Calculated properties

BaIn2Ga2 (I4/mmm); r²SCAN; energy above hull (E_hull): 1 meV per atom; atomization energy per atom: 3.01 eV per atom; N(EF): 0.19 per eV per atom; γ_band: 2.20 mJ/(mol K²); crystallographic density Dx: 6.49 g/cm³
B2PSb (R3m); r²SCAN; absolute entropy at 298.15 K: 60.48 J/(mol K)
BaSrCuO2Se (I4/mmm); PBEsol+DMFT; electronic specific heat coefficient Cel/T: 4.926 mJ/(mol K²)
Cs5UO6 (C2/m); r²SCAN; energy above hull (E_hull): 52 meV per atom; atomization energy per atom: 4.31 eV per atom; N(EF): 0.19 per eV per atom; γ_band: 5.5 mJ/(mol K²); crystallographic density Dx: 5.76 g/cm³; formation enthalpy with spin-orbit coupling: -2.193 eV per atom